First-principles data

hybrid DFT (HSE06) run on Sn3La2SiSb2 (Fmmm) finished: unit cell volume (32 atoms) = 845.9 Å³, volume per atom = 26.43 Å³
r2SCAN+D3(BJ) run on TiBaF6 (R-3m) finished: unit cell volume (hexagonal axes) = 339.2 Å³, number of formula units Z = 3, volume per atom = 14.13 Å³
r2SCAN+D4 run on WV6Se11S3 (R3) finished: unit cell volume (hexagonal axes) = 1268 Å³, number of atoms in the cell = 63
PBEsol+U run on CoCsSe2 (C2/m) finished: unit cell volume (8 atoms) = 183.9 Å³